At the DFT-r2SCAN level, PbReO4I [Pmn21] shows a Pb-site V<sub>zz</sub> of -8.41 ×10²¹ V/m², a η<sub>Q</sub>(Pb) of 0.90, a Re-site V<sub>zz</sub> of 8.94 ×10²¹ V/m², a η<sub>Q</sub>(Re) of 0.02, a magnitude of the Re quadrupole coupling constant of 419 MHz and a position of the highest-frequency peak in the rhenium NQR spectrum of 126 MHz.